GGA-PBEsol gives CsAgTe (space group P63/mmc) a unit cell volume (6 atoms) of 216.5 Å³.

PBEsol+D3(BJ) predicts that AuNO2F6 (space group P2/m) has a volume of the unit cell of 126.0 Å³, a number of atoms in the cell of 10 and a volume per atom of 12.60 Å³.

GGA-PBEsol predicts that K2SeSO5 (space group P1) has a volume of the conventional unit cell (Z = 1) of 167.2 Å³ and a volume per atom of 18.58 Å³.

PET-OMat-S (machine-learned potential) gives Pb2HfZrS6 (space group Pmm2) a volume of the conventional unit cell of 261.7 Å³ and a number of formula units Z of 1.